DFT results

1. Cd4Te3Se [P-43m, cubic]: PBEsol conventional cell volume 258.6 Å³, number of formula units Z 1
2. calcium ferrite-type CaAl2O4 [Pnma, orthorhombic]: r²SCAN0 unit-cell volume 258.7 Å³, number of atoms in the cell 28
3. MgNi2Al [P4/mmm, tetragonal]: HSE06 volume of the unit cell (Z = 1) 50.98 Å³, volume per atom 12.75 Å³
4. InSbTe [P2_1/m, monoclinic]: r2SCAN cell volume V (Z = 2) 209.4 Å³, volume per atom 34.90 Å³
5. Ga2Se5 [I4/m, tetragonal]: r2SCAN conventional cell volume 354.8 Å³, number of atoms in the cell 14
6. GaNbOCl5 [P-1, triclinic]: r2SCAN volume of the unit cell (Z = 2) 470.2 Å³, volume per atom 29.39 Å³
7. SrTa2O6 (strontium metatantalate) [P4/mmm, tetragonal]: GAM unit-cell volume 125.9 Å³, number of atoms in the cell 9
8. WGeSi [C2/m, monoclinic]: PBE cell volume V (Z = 4) 175.3 Å³, volume per atom 14.61 Å³
9. LaCoSi3 [Fmm2, orthorhombic]: PBEsol conventional cell volume (Z = 4) 327.3 Å³
10. TiVSi4 [P2/c, monoclinic]: PBE conventional cell volume 162.3 Å³, number of formula units Z 2, volume per atom 13.52 Å³
11. LuInTa2O8 [P2, monoclinic]: LDA unit cell volume (Z = 1) 142.4 Å³
12. Cu3AsTe4 [I-42m, tetragonal]: PBEsol unit cell volume 413.4 Å³, number of formula units Z 2, volume per atom 25.84 Å³
13. Pd4Al3 [Immm, orthorhombic]: PET-OMAD-S (machine-learned potential) volume of the conventional unit cell 202.2 Å³, number of formula units Z 2
14. Na2PtC2 [P-3m1, trigonal]: r2SCAN cell volume V (Z = 1) 90.35 Å³
15. ScGaN2 [R-3m, rhombohedral]: PBEsol cell volume (hexagonal axes) 124.4 Å³, number of atoms in the cell 12
16. Ba2AgInP2F2 [P-4m2, tetragonal]: HSE06 unit cell volume (8 atoms) 176.5 Å³, volume per atom 22.06 Å³